Calculated properties

formula; space group; method; result
tetragonal ZrPt6Al; P4/mmm; r2SCAN meta-GGA; "volume of the unit cell (8 atoms) 124.0 Å³; volume per atom 15.50 Å³"
full-Heusler FeCo2Ge; -; DFT (PBE); volume of the conventional unit cell (16 atoms) 188.6 Å³
Cs2ZnSn3Se8; P212121; MS2; "volume of the conventional unit cell 1931 Å³; number of atoms in the cell 56"
cubic CaAu5; F-43m; r2SCAN-L; "unit-cell volume 486.5 Å³; number of formula units Z 4; volume per atom 20.27 Å³"
rhombohedral Al3GaO6; R32; DFT (PBEsol); "volume of the unit cell (hexagonal axes) 531.6 Å³; number of formula units Z 6; volume per atom 8.861 Å³"
trigonal Nb3Co3Cu4; P3m1; DFT (PBEsol); "unit cell volume (Z = 1) 131.9 Å³; volume per atom 13.19 Å³"
hexagonal SrCuGe; P-6m2; PET-MAD-S 1.6 (machine-learned potential); "unit cell volume 69.97 Å³; number of formula units Z 1"
triclinic WVZrSnS8; P-1; SevenNet-l3i5 (machine-learned potential); unit cell volume (12 atoms) 260.9 Å³